Calculated properties

[hybrid DFT (HSE06)] SrCuSi [P4/nmm]: conventional cell volume (6 atoms) = 131.5 Å³
[SevenNet-l3i5 (machine-learned potential)] orthorhombic Al8Ni4NbTaTi2 [Fmm2]: volume of the conventional unit cell = 917.7 Å³, number of formula units Z = 4
[DFT (r2SCAN)] monoclinic Pr3AsO6 [Cc]: conventional cell volume (Z = 4) = 651.6 Å³, volume per atom = 16.29 Å³
[MACE-MPA-0 (machine-learned potential)] tetragonal Ga2CrSc [P4/mmm] (remark: not the ground state): conventional cell volume = 66.30 Å³, number of atoms in the cell = 4, volume per atom = 16.58 Å³
[DFT-PBE] tetragonal WMoO5 [I4mm]: unit-cell volume (Z = 2) = 252.0 Å³
[HSEsol] orthorhombic SnCu2BaSe4 [Ama2]: unit-cell volume (32 atoms) = 825.3 Å³
[DFT-PBEsol] trigonal MgHg5Se2Te4 [P3m1]: unit cell volume = 388.5 Å³, number of atoms in the cell = 12
[DFT (r2SCAN)] tetragonal Ru3Ta2Ti [P4/mmm]: unit-cell volume = 91.50 Å³, number of atoms in the cell = 6, volume per atom = 15.25 Å³
[DFT (r2SCAN)] Rb2TeBr4I2 [C2/m]: cell volume V = 706.5 Å³, number of atoms in the cell = 18
[DFT (r2SCAN)] rhombohedral RhW4 [R-3m]: volume of the conventional unit cell (hexagonal axes, 15 atoms) = 234.2 Å³
[PET-OMat-S (machine-learned potential)] orthorhombic Hg2MgSSe2 [Cmc21]: conventional cell volume = 673.4 Å³, number of atoms in the cell = 24
[DFT (r2SCAN)] orthorhombic AgSmCaBaO5 [Pmc21]: unit cell volume (18 atoms) = 261.7 Å³, volume per atom = 14.54 Å³